Calculated properties

Crystal	Space group	Method	Remark	Result
Ni₂AuGa	Cmmm	PET-OMat-S (machine-learned potential)	-	conventional cell volume (Z = 2) 107.4 Å³
TiWB₂	Amm2	PET-OMat-S (machine-learned potential)	-	conventional cell volume 82.83 Å³; number of atoms in the cell 8
C₆H₂B₂Cl₂Se₄	P1̄	PET-OMAD-S+D3(BJ) (machine-learned potential)	doubtful: it relaxed to a cell whose proportions differ from the given one's by over 8%	conventional cell volume 279.0 Å³; number of formula units Z 1; volume per atom 17.44 Å³
CsCl-type FeSi	-	DFT-r2SCAN	-	conventional cell volume 20.30 Å³; number of formula units Z 1
Cu	-	SevenNet-0 (machine-learned potential)	-	conventional cell volume (4 atoms) 47.14 Å³; volume per atom 11.79 Å³
Hf2MnNi	Immm	MACE-MPA-0 (machine-learned potential)	-	conventional cell volume (Z = 2) 127.2 Å³
Mg₃Cu₂In	P4/mmm	TM	-	conventional cell volume 103.2 Å³; number of atoms in the cell 6
Rh₂OS₂	P3̄c1	r2SCAN+rVV10	-	conventional cell volume (Z = 6) 426.0 Å³; volume per atom 14.20 Å³
Cu₃Rh₂PtNi₂	Cm	DFT-r2SCAN	-	conventional cell volume 199.6 Å³; number of formula units Z 2; volume per atom 12.48 Å³
ZnCdOS	Cc	DFT-HSE06	-	conventional cell volume (Z = 4) 282.6 Å³
YPdAs	Pnma	PET-OMat-S (machine-learned potential)	-	conventional cell volume 233.7 Å³; number of atoms in the cell 12
BaSiS3	C2/m	DFT-PBEsol	-	conventional cell volume (Z = 4) 485.1 Å³
hexagonal Na3Sb	P63/mmc	DFT-PBEsol	-	conventional cell volume (Z = 2) 229.8 Å³; volume per atom 28.72 Å³
ZrZn₃	Pm3̄m	DFT-PBE	-	conventional cell volume 67.63 Å³; number of formula units Z 1; volume per atom 16.91 Å³
TiTaW₄	Cmmm	PET-OMAD-S (machine-learned potential)	-	conventional cell volume (12 atoms) 191.7 Å³
Ag₃SeF	R3	SevenNet-0 (machine-learned potential)	-	conventional cell volume (hexagonal axes) 321.0 Å³; number of formula units Z 3
α-quartz-type FePO₄	-	DFT-r2SCAN	-	conventional cell volume (18 atoms) 249.3 Å³
CoCu₂Ag	P2/m	DFT-PBE	-	conventional cell volume 53.15 Å³; number of atoms in the cell 4
Mn₂OSe	R3̄m	SevenNet-0 (machine-learned potential)	-	conventional cell volume (hexagonal axes) 186.3 Å³; number of atoms in the cell 12
orthorhombic Cu₂ZnSiS₄	-	revPBE+D3	-	conventional cell volume (16 atoms) 277.6 Å³; volume per atom 17.35 Å³
Ta₃Pb	Pm3̄n	r2SCAN+rVV10	-	conventional cell volume (8 atoms) 152.0 Å³; volume per atom 19.00 Å³
Ti₈Ir	I4/mmm	DFT-r2SCAN	-	conventional cell volume 297.1 Å³; number of atoms in the cell 18
CmZrO₄	R3̄m	DFT-r2SCAN	-	conventional cell volume (hexagonal axes, 18 atoms) 216.7 Å³; volume per atom 12.04 Å³
diaspore-type HGaO₂	-	DFT-PBEsol	-	conventional cell volume 130.5 Å³; number of formula units Z 4; volume per atom 8.155 Å³
RuNi3Cu2Al4	P3m1	DFT-PBE	-	conventional cell volume (10 atoms) 140.4 Å³; volume per atom 14.04 Å³
In₂Ga₂AlSb₅	Imm2	r2SCANh	-	conventional cell volume 622.0 Å³; number of formula units Z 2
Zn₂HgSe₃	P1	r2SCAN+rVV10	-	conventional cell volume 265.2 Å³; number of atoms in the cell 12; volume per atom 22.10 Å³
Ga₃Al₂P₂Sb₃	R3m	PBE+D3	-	conventional cell volume (hexagonal axes) 772.0 Å³; number of formula units Z 3; volume per atom 25.73 Å³
ordered MgSbS₂Br₀.₅Cl₀.₅	Cm	r2SCAN+D4	-	conventional cell volume (20 atoms) 456.8 Å³
ZrTiZn₁₀	C2/m	DFT-HSE06	-	conventional cell volume 374.3 Å³; number of formula units Z 2; volume per atom 15.60 Å³
TaTe₂	R3m	r2SCAN+rVV10	-	conventional cell volume (hexagonal axes) 248.3 Å³; number of formula units Z 3
CsNaSiAs₂	C2/m	r2SCAN+rVV10	-	conventional cell volume 582.8 Å³; number of atoms in the cell 20